Computed values

Compound & Space group & Case & Method & Result \\
\hline
NiTaSi & F-43m & 5 GPa & HSE12s & calculated band gap 0.00 eV \\
Pt5NiNb & P4/mmm & - & DFT-r2SCAN & states at the Fermi level 0.62 per eV per atom \\